hexagonal lanthanum aluminum iodide La2AlI3 (space group P-6m2, hexagonal) was studied in r²SCAN (remark: the magnetic order is undecided), where its max. atomic moment equals 0.38 μB, its magnetization equals 0.06 T, its absolute DOS spin polarization at E_F equals 35 % and its energy change from FM to the most stable non-FM ordering equals 0.0 meV per magnetic atom. hexagonal nickel iron gallium telluride NiFe2GaTe2 (space group P63/mmc, hexagonal) was studied in r²SCAN, where its max. atomic moment equals 2.96 μB, its magnetization equals 0.00 T, its absolute DOS spin polarization at E_F equals 0.00 % and its energy change from FM to the most stable non-FM ordering equals -47 meV per magnetic atom. Within r²SCAN+U+rVV10, triclinic Cr2GeO5 (space group P-1, triclinic) is found to have a max. atomic moment of 2.40 μB, a magnetization of 0.00 T and an energy change from FM to the most stable non-FM ordering of -21 meV per magnetic atom. Within r²SCAN+U, monoclinic ferric titanate (space group Pc, monoclinic) is found to have a max. atomic moment of 3.88 μB, a magnetization of 0.00 T and an energy change from FM to the most stable non-FM ordering of -195.3 meV per magnetic atom. Within r²SCAN, trigonal CrGdTeO6 (space group P-31c, trigonal) is found to have a max. atomic moment of 6.87 μB, a magnetization of 0.00 T and an energy change from FM to the most stable non-FM ordering of -5 meV per magnetic atom. tetragonal copper plutonium oxide Cu2PuO4 (space group I41/a, tetragonal) was studied in r²SCAN+U, where its max. atomic moment equals 3.57 μB, its magnetization equals 0.00 T and its energy change from FM to the most stable non-FM ordering equals -11 meV per magnetic atom. tetragonal Mn-Pt-Cu compound MnPt4Cu3 (space group I4/mmm, tetragonal) was studied in r²SCAN, where its max. atomic moment equals 3.95 μB, its magnetization equals 0.00 T, its absolute DOS spin polarization at E_F equals 0.00 % and its energy change from FM to the most stable non-FM ordering equals -68 meV per magnetic atom. Within HSE06, triclinic hafnium titanium tungsten oxide Hf4Ti11WO32 (space group P1, triclinic) (remark: the magnetic order is undecided) is found to have a max. atomic moment of 0.76 μB and a magnetization of 0.05 T. cubic europium indium oxide Eu3InO (space group Pm-3m, cubic) was studied in r²SCAN (remark: the magnetic order is undecided), where its max. atomic moment equals 6.67 μB, its magnetization equals 0.00 T, its absolute DOS spin polarization at E_F equals 0.00 % and its energy change from FM to the most stable non-FM ordering equals -1 meV per magnetic atom. Within r²SCAN+U, hexagonal copper iron rhodium oxide CuFeRh2O5 (space group P-6m2, hexagonal) (remark: the magnetic order is undecided) is found to have a max. atomic moment of 3.67 μB and a magnetization of 0.00 T. monoclinic manganese rhodium oxide MnRh2O4 (space group P2/m, monoclinic) was studied in r²SCAN+U, where its max. atomic moment equals 4.17 μB, its magnetization equals 0.00 T and its energy change from FM to the most stable non-FM ordering equals -17 meV per magnetic atom. Within r²SCAN, rhombohedral strontium manganese hafnium nitride SrMn3HfN5 (space group R3m, rhombohedral) (remark: the magnetic order is undecided) is found to have a max. atomic moment of 3.12 μB, a magnetization of 0.00 T and an absolute DOS spin polarization at E_F of 0.00 %. orthorhombic Fe-Co-Ga compound FeCo6Ga5 (space group Cmmm, orthorhombic) was studied in r²SCAN, where its max. atomic moment equals 3.06 μB, its magnetization equals 0.00 T, its absolute DOS spin polarization at E_F equals 0.00 % and its energy change from FM to the most stable non-FM ordering equals -15 meV per magnetic atom. tetragonal Ni3Zn4Mg24PbO32 (space group I4/mmm, tetragonal) was studied in r²SCAN+U (remark: the magnetic order is undecided), where its max. atomic moment equals 1.65 μB, its magnetization equals 0.04 T and its energy change from FM to the most stable non-FM ordering equals -61 meV per magnetic atom. Within r²SCAN, orthorhombic vanadium iron boride V14Fe3B2 (space group Cmmm, orthorhombic) is found to have a max. atomic moment of 2.56 μB, a magnetization of 0.08 T and an absolute DOS spin polarization at E_F of 7 %. MgCo2Si (space group P4/mmm) was studied in r²SCAN, where its max. atomic moment equals 0.65 μB, its magnetization equals 0.00 T, its absolute DOS spin polarization at E_F equals 0.00 % and its energy change from FM to the most stable non-FM ordering equals -19 meV per magnetic atom. Within r²SCAN, rhombohedral Mn3LiGe2Te6 (space group R-3m, rhombohedral) is found to have a max. atomic moment of 4.36 μB, a magnetization of 0.16 T, an absolute DOS spin polarization at E_F of 53 % and an energy change from FM to the most stable non-FM ordering of -53 meV per magnetic atom. Within r²SCAN, tetragonal Li-Mn-Pd compound LiMn2Pd3 (space group P4/mmm, tetragonal) is found to have a max. atomic moment of 4.13 μB, a magnetization of 0.00 T, an absolute DOS spin polarization at E_F of 0.00 % and an energy change from FM to the most stable non-FM ordering of -73 meV per magnetic atom. Within r²SCAN, monoclinic magnesium chromium selenide MgCr2Se4 (space group C2/m, monoclinic) (remark: the magnetic order is undecided) is found to have a max. atomic moment of 2.92 μB, a magnetization of 0.48 T and an energy change from FM to the most stable non-FM ordering of 0.0 meV per magnetic atom. monoclinic CoSr3Sb2O9 (space group C2/m, monoclinic) was studied in r²SCAN+U+rVV10, where its max. atomic moment equals 2.59 μB, its magnetization equals 0.00 T and its energy change from FM to the most stable non-FM ordering equals -12 meV per magnetic atom. trigonal titanium gold nitride Ti2Au2N (space group P-3m1, trigonal) was studied in r²SCAN (remark: the magnetic order is undecided), where its max. atomic moment equals 0.06 μB, its magnetization equals 0.04 T, its absolute DOS spin polarization at E_F equals 7 % and its energy change from FM to the most stable non-FM ordering equals 0.0 meV per magnetic atom. monoclinic FeCaSiO5 (space group C2/c, monoclinic) was studied in r²SCAN, where its max. atomic moment equals 2.98 μB, its magnetization equals 0.00 T and its energy change from FM to the most stable non-FM ordering equals -44 meV per magnetic atom. Within r²SCAN, hexagonal lanthanum nickel aluminum sulfide La3NiAlS7 (space group P63, hexagonal) is found to have a max. atomic moment of 1.39 μB, a magnetization of 0.00 T and an energy change from FM to the most stable non-FM ordering of -31 meV per magnetic atom. Within r²SCAN+U, BaMn2VO4(AsO4) (space group I-42d) is found to have a max. atomic moment of 4.18 μB, a magnetization of 0.00 T and an energy change from FM to the most stable non-FM ordering of -39 meV per magnetic atom.